Compound; Space group; Functional; Result
Cs3TaTe4; P-421c; r2SCAN meta-GGA; "volume of the unit cell 793.3 Å³; number of atoms in the cell 16"
La2Ir2Pt2P3; I-4m2; r2SCAN meta-GGA; "volume of the unit cell (Z = 2) 329.6 Å³; volume per atom 18.31 Å³"
In2GaP3; P-4m2; GFN1-xTB (tight binding); unit cell volume (12 atoms) 298.2 Å³
CdZn5S3O3; P3m1; r2SCAN meta-GGA; volume of the conventional unit cell (12 atoms) 195.6 Å³
ordered Ge0.5Sn0.5Se0.75Te0.25; Amm2; r2SCAN+rVV10; unit-cell volume (16 atoms) 415.5 Å³
SrCa2Zr2Nb2O12; R-3m; DFT (PBE); "unit cell volume (hexagonal axes, Z = 3) 809.8 Å³; volume per atom 14.21 Å³"
YMgSn; P63/mmc; r2SCAN meta-GGA; "volume of the unit cell 300.4 Å³; number of atoms in the cell 12"
PtRuNiSi3; Pm; r2SCAN meta-GGA; "unit-cell volume 155.8 Å³; number of formula units Z 2"
Ge2MgS2Te; P3m1; HSEsol+SOC; "unit-cell volume 129.3 Å³; number of formula units Z 1; volume per atom 21.55 Å³"
L12 FePd3; Pm-3m; PBE+D3; "volume of the unit cell (Z = 1) 56.76 Å³; volume per atom 14.19 Å³"
Ta35AgTe5Se5; P4; r2SCAN+rVV10; "volume of the conventional unit cell 902.5 Å³; number of formula units Z 1"
Ca16CoSi7O32; P1; r2SCAN meta-GGA; unit cell volume (Z = 1) 692.2 Å³
Nb2CSn MAX phase; -; DFT (PBE); cell volume V (8 atoms) 128.5 Å³
Sr7SnP6; Ibam; r2SCAN+rVV10; unit-cell volume (56 atoms) 1751 Å³
Pd4Ag2AlZn; P4/mmm; r2SCAN meta-GGA; "volume of the unit cell (Z = 1) 120.0 Å³; volume per atom 15.00 Å³"
ordered Zr0.25Ti0.75Te2; R-3m; DFT-LDA; "cell volume V (hexagonal axes) 956.2 Å³; number of atoms in the cell 36; volume per atom 26.56 Å³"
NaSrFe2O6; P4/mmm; r2SCAN+U; "cell volume V (Z = 1) 109.1 Å³; volume per atom 10.91 Å³"
Cs5Cd2As3; I4/mmm; r2SCAN meta-GGA; cell volume (20 atoms) 729.2 Å³
Rb8AgAuBr6; Immm; PET-OMAD-S (machine-learned potential); "cell volume 1307 Å³; number of atoms in the cell 32"
CaCdC2O6; R-3; vdW-DF-C09; "unit cell volume (hexagonal axes) 352.3 Å³; number of formula units Z 3"
Sn3Si5GeC3; Cm; r2SCAN meta-GGA; "conventional cell volume (Z = 2) 438.4 Å³; volume per atom 18.27 Å³"
Rb2VI6O18; P-1; PBE+U; "unit-cell volume 462.5 Å³; number of atoms in the cell 27; volume per atom 17.13 Å³"
Sc3TaO7; C2221; PET-OMAD-S (machine-learned potential); "unit cell volume 506.8 Å³; number of formula units Z 4; volume per atom 11.52 Å³"
ordered InTe0.5Se0.25S0.25; R3m; DFT-LDA; "cell volume (hexagonal axes, 24 atoms) 724.6 Å³; volume per atom 30.19 Å³"